First-principles data

PBEsol, harmonic gives tetragonal NdAlGe (I4_1md) a harmonic lattice entropy at 298 K from PBEsol phonons of 99.3 J/(mol K), a PBEsol frequency of the softest cell-doubling mode (negative values denote imaginary modes) of 62 cm^-1, a PBEsol maximum zone-center phonon frequency without the nonanalytic term of 381 cm^-1, an average phonon wavenumber in GGA-PBEsol of 182 cm^-1, a zero-point vibrational energy calculated with PBEsol of 33.8 meV per atom and a PBEsol first phonon gap edge ratio (upper/lower, 1 if gapless) of 1.65.
PBEsol, harmonic predicts that rhombohedral HoZrN2 (R-3m) has a harmonic lattice entropy at 298 K from PBEsol phonons of 82.8 J/(mol K), a PBEsol frequency of the softest cell-doubling mode (negative values denote imaginary modes) of 98 cm^-1, a PBEsol maximum zone-center phonon frequency without the nonanalytic term of 552 cm^-1, an average phonon wavenumber in GGA-PBEsol of 317 cm^-1, a zero-point vibrational energy calculated with PBEsol of 58.9 meV per atom and a PBEsol first phonon gap edge ratio (upper/lower, 1 if gapless) of 1.56.
PBEsol, harmonic predicts that tetragonal DyCuOSe (P4/nmm) has a harmonic lattice entropy at 298 K from PBEsol phonons of 133.6 J/(mol K), a PBEsol frequency of the softest cell-doubling mode (negative values denote imaginary modes) of 30 cm^-1, a PBEsol maximum zone-center phonon frequency without the nonanalytic term of 534 cm^-1, an average phonon wavenumber in GGA-PBEsol of 204 cm^-1, a zero-point vibrational energy calculated with PBEsol of 38.0 meV per atom and a PBEsol first phonon gap edge ratio (upper/lower, 1 if gapless) of 1.77.
PBEsol, harmonic gives trigonal NaCaGdF6 (P3) a harmonic lattice entropy at 298 K from PBEsol phonons of 221.4 J/(mol K), a PBEsol frequency of the softest cell-doubling mode (negative values denote imaginary modes) of 69 cm^-1, a PBEsol maximum zone-center phonon frequency without the nonanalytic term of 418 cm^-1, an average phonon wavenumber in GGA-PBEsol of 244 cm^-1, a zero-point vibrational energy calculated with PBEsol of 45.3 meV per atom and a PBEsol first phonon gap edge ratio (upper/lower, 1 if gapless) of 1.
PBEsol, harmonic predicts that hexagonal BaCuSb (P6_3/mmc) has a harmonic lattice entropy at 298 K from PBEsol phonons of 133.2 J/(mol K), a PBEsol frequency of the softest cell-doubling mode (negative values denote imaginary modes) of 37 cm^-1, a PBEsol maximum zone-center phonon frequency without the nonanalytic term of 173 cm^-1, an average phonon wavenumber in GGA-PBEsol of 104 cm^-1, a zero-point vibrational energy calculated with PBEsol of 19.3 meV per atom and a PBEsol first phonon gap edge ratio (upper/lower, 1 if gapless) of 1.
PBEsol, harmonic gives Zn2AlSbN4 (Pc) a harmonic lattice entropy at 298 K from PBEsol phonons of 142.4 J/(mol K), a PBEsol frequency of the softest cell-doubling mode (negative values denote imaginary modes) of 86 cm^-1, a PBEsol maximum zone-center phonon frequency without the nonanalytic term of 730 cm^-1, an average phonon wavenumber in GGA-PBEsol of 396 cm^-1, a zero-point vibrational energy calculated with PBEsol of 73.7 meV per atom and a PBEsol first phonon gap edge ratio (upper/lower, 1 if gapless) of 1.3.
PBEsol, harmonic gives hexagonal DyPdSb (P6_3mc) a harmonic lattice entropy at 298 K from PBEsol phonons of 123.3 J/(mol K), a PBEsol frequency of the softest cell-doubling mode (negative values denote imaginary modes) of 52 cm^-1, a PBEsol maximum zone-center phonon frequency without the nonanalytic term of 173 cm^-1, an average phonon wavenumber in GGA-PBEsol of 118 cm^-1, a zero-point vibrational energy calculated with PBEsol of 21.9 meV per atom and a PBEsol first phonon gap edge ratio (upper/lower, 1 if gapless) of 1.
PBEsol, harmonic predicts that NaAgBi2S4 (R-3m) has a harmonic lattice entropy at 298 K from PBEsol phonons of 312.8 J/(mol K), a PBEsol frequency of the softest cell-doubling mode (negative values denote imaginary modes) of 18 cm^-1, a PBEsol maximum zone-center phonon frequency without the nonanalytic term of 254 cm^-1, an average phonon wavenumber in GGA-PBEsol of 137 cm^-1, a zero-point vibrational energy calculated with PBEsol of 25.5 meV per atom and a PBEsol first phonon gap edge ratio (upper/lower, 1 if gapless) of 1.